SrMoF6 (P312, No. 149), +1.6% isotropic strain within the (11-20) plane by DFT-r2SCAN (remark: doubtful: the cells may differ in a second way, such as a distortion that only some of them made, so their differences needn't come from the stated change) -> theoretical Eg 0.69 eV
ScIn2 (P6/mmm, No. 191) by DFT-r2SCAN -> theoretical Eg 0.00 eV
TbNbRu2 (P4/mmm, No. 123) by DFT-r2SCAN (remark: 4f levels left out) -> theoretical Eg 0.00 eV
NaCdCrCl6 (P-31c) by r2SCAN+U+rVV10 -> theoretical Eg 2.87 eV
Ge0.75Sn0.25Se (Pnma, No. 62), substitutionally disordered alloy by DFT-HSE06 -> theoretical Eg 1.35 eV
Hf2Sn2S2Se5Te (P3m1, No. 156), 2/2 SL by SCAN -> theoretical Eg 0.00 eV
CeMn(PO4)2 (P-3m1, No. 164) by DFT-HSE06 -> theoretical Eg 1.11 eV
Ge32SbSe31 (Pm-3m, No. 221) by DFT-r2SCAN -> theoretical Eg 0.00 eV